Task: estimate the G0W0@r²SCAN result for Cs2CuNbSe4 (space group Fddd).
Answer: calculated E_g (G0W0) 2.80 eV

Task: estimate the G0W0@r²SCAN result for As2TeSe2 (space group C2/m).
Answer: calculated E_g (G0W0) 0.76 eV
Experiment gives As2TeSe2 (amorphous) an optical gap of 1.0 eV (298 K, photon energy where absorption coefficient is about 8 cm-1, optical transmission).

Task: estimate the G0W0@r²SCAN result for KNaGa2Ti4O12 (space group P-1).
Answer: calculated E_g (G0W0) 5.43 eV